| formula | space group | system | functional | result |
|---|---|---|---|---|
| ordered In₀.₅Al₀.₅N | I4̄2d | p-type conduction | HSE06 + spin-orbit coupling | Seebeck coefficient S at room temperature and doping concentration 1e+18 cm⁻³ 589 μV K⁻¹; Seebeck coefficient S at room temperature and doping concentration 1e+19 cm⁻³ 396 μV K⁻¹; Seebeck coefficient S at room temperature and doping concentration 1e+20 cm⁻³ 232 μV K⁻¹; Seebeck coefficient S at room temperature and doping concentration 1e+21 cm⁻³ 117 μV K⁻¹ |
| LiCl·H₂O | Cmcm | conduction electrons | HSE06 + spin-orbit coupling | Seebeck coefficient S at room temperature and doping concentration 1e+18 cm⁻³ -396 μV K⁻¹; Seebeck coefficient S at room temperature and doping concentration 1e+19 cm⁻³ -206 μV K⁻¹; Seebeck coefficient S at room temperature and doping concentration 1e+20 cm⁻³ -65 μV K⁻¹ |